Simulation summary

According to GFN1-xTB (tight binding), Pb₂SeTe (R3̄m) (under biaxial strain of +3% in the (0001) plane) has a lowest optical-branch frequency at the BZ center (negative for an imaginary mode) of -75.24 cm⁻¹.

At the r²SCAN level, CmO(OH) (P21/m) shows a magnitude of the Cm spin magnetic moment with spin-orbit coupling of 6.21 Bohr magnetons.

According to HSE, promethium incorporated on the strontium sublattice in Ruddlesden–Popper Sr₃Ti₂O₇ (Wyckoff position 4e at (0, 0, 0.18)) (remark: 4f levels left out) has a transition level ε(0/+) measured from the VBM of 3.46 eV and a transition level ε(0/+) measured down from the CBM of 0.00 eV.

According to HSE, a (110) slab of Ti₅Ru₄Rh (P4/mmm) (6.5 Å slab) has a calculated VBM–CBM gap of 0.0 eV.

According to r²SCAN, Ag₁₅In₄Sb (P4/mmm) has a Fermi-level DOS including spin-orbit effects of 0.27 per eV per atom.

According to r²SCAN+rVV10, Sr2LaYS4 (P2/m) has a zz component of the La electric-field-gradient tensor in its principal axis system of 2.01 ×10²¹ V/m², a η_Q(La) of 0.93, a La quadrupolar coupling magnitude of 10.0 MHz, a highest ν_NQR(La) of 1.94 MHz, a zz component of the Y electric-field-gradient tensor in its principal axis system of 0.60 ×10²¹ V/m² and a η_Q(Y) of 0.91.

At the r²SCAN+rVV10 level, Ba4As3 (I-43d) shows a mass density of 5.28 g/cm3, an energy relative to competing phases of 42 meV/atom, an energy of cohesion of 3.91 eV per atom and a N(E_F) of 1.16 per eV per atom.

According to r²SCAN, SrRh6Sn3Si (P-6m2) has an imaginary part of the interband dielectric function at 3 eV of 13 and an imaginary part of the interband dielectric function at 5 eV of 6.7.